Simulation summary

Cd2HgSeS2 (space group No. 36), hole transport by HSE06 + spin-orbit coupling => maximum PF/τ at room temperature 7.7 ×10¹⁰ W/(m K² s), maximum PF/τ at 600 K 24 ×10¹⁰ W/(m K² s), maximum PF/τ at 900 K 41 ×10¹⁰ W/(m K² s)